Q: What does rev-vdW-DF2 give for ScBN₂ (No. 187)?
A: The unit cell volume is 43.83 Å³ and the number of formula units Z is 1.

Task: estimate the DFT (r2SCAN) result for ScWC2 (P63/m).
Answer: unit cell volume (Z = 14) 623.8 Å³ and volume per atom 11.14 Å³

Task: estimate the PET-MAD-S 1.6 (machine-learned potential) result for intermetallic ZrAg₂In₄ (No. 123).
Answer: unit cell volume (7 atoms) 154.3 Å³

Task: estimate the AM05 result for the scandium gold sulfide ScAuS₂ (No. 160).
Answer: unit cell volume (hexagonal axes, Z = 3) 239.4 Å³

Q: What does DFT-LDA give for Al4N2AsSb (P3m1)?
A: The unit cell volume (Z = 1) is 125.7 Å³.

Q: What does SevenNet-0 (machine-learned potential) give for GaZnMgCuS₄ (No. 82)?
A: The conventional cell volume (16 atoms) is 325.6 Å³.

Q: What does DFT (PBE) give for Al₆As₅Sb (No. 156)?
A: The conventional cell volume is 295.2 Å³, the number of atoms in the cell is 12 and the volume per atom is 24.60 Å³.

Q: What does DFT (PBEsol) give for L10 ZnPt (No. 123)?
A: The unit cell volume (Z = 1) is 27.98 Å³ and the volume per atom is 13.99 Å³.

Task: estimate the HSE06+D3 result for LiH₄AsCO₃ (No. 14).
Answer: cell volume 416.4 Å³ and number of atoms in the cell 40

Task: estimate the DFT (PBEsol) result for Sr4Ag3As4 (P63/mmc).
Answer: cell volume (Z = 2) 562.1 Å³

Q: What does SevenNet-l3i5 (machine-learned potential) give for ZnCd₄SeTe₄ (No. 160)?
A: The volume of the conventional unit cell (hexagonal axes) is 1011 Å³ and the number of formula units Z is 3.

Q: What does DFT (r2SCAN) give for the titanium iron germanide Ti₂Fe₃Ge₂ (No. 160)?
A: The conventional cell volume (hexagonal axes, 21 atoms) is 281.4 Å³ and the volume per atom is 13.40 Å³.

Q: What does DFT (PBEsol) give for the cesium mercury phosphide Cs₄HgP₂ (No. 166)?
A: The unit cell volume (hexagonal axes) is 905.6 Å³, the number of formula units Z is 3 and the volume per atom is 43.12 Å³.

Q: What does PET-OMat-S+D3(BJ) (machine-learned potential) give for the sodium copper oxide Na₃Cu₅O₄ (No. 8)?
A: The unit cell volume (24 atoms) is 325.2 Å³.

Task: estimate the DFT (r2SCAN) result for Sr2LaNbO6 (C2/m).
Answer: unit cell volume (20 atoms) 303.6 Å³ and volume per atom 15.18 Å³

Task: estimate the DFT (r2SCAN) result for the barium silver sulfide BaAg₂S₂ (No. 139).
Answer: unit cell volume 227.5 Å³ and number of formula units Z 2

Task: estimate the DFT (PBEsol) result for intermetallic LiCu₈ (No. 12).
Answer: unit cell volume 204.2 Å³, number of formula units Z 2 and volume per atom 11.35 Å³

Task: estimate the DFT (PBEsol) result for the iron nickel antimonide FeNiSb (No. 189) (remark: not the ground state).
Answer: cell volume V 130.7 Å³ and number of atoms in the cell 9

Task: estimate the MACE-MPA-0+D3(BJ) (machine-learned potential) result for the sodium zirconium selenide Na₂ZrSe₃ (No. 12).
Answer: conventional cell volume 558.4 Å³, number of formula units Z 4 and volume per atom 23.27 Å³

Q: What does PET-MAD-S 1.6 (machine-learned potential) give for the zinc gallium aluminum oxide Zn₂GaAl₃O₈ (No. 166)?
A: The unit cell volume (hexagonal axes, 42 atoms) is 405.2 Å³.

Task: estimate the DFT (r2SCAN) result for intermetallic Y₄NiGa (No. 11).
Answer: unit-cell volume 314.2 Å³ and number of atoms in the cell 12

Task: estimate the r2SCAN+rVV10 result for NbP₂NCl₁₂ (No. 15).
Answer: volume of the conventional unit cell 1634 Å³ and number of atoms in the cell 64

Task: estimate the r2SCAN+rVV10 result for the bismuth selenide Bi₇Se₁₁ (No. 156).
Answer: cell volume V 521.6 Å³ and number of formula units Z 1

Q: What does DFT (PBEsol) give for SnLi₂CSiO₇ (No. 11)?
A: The conventional cell volume (24 atoms) is 283.1 Å³.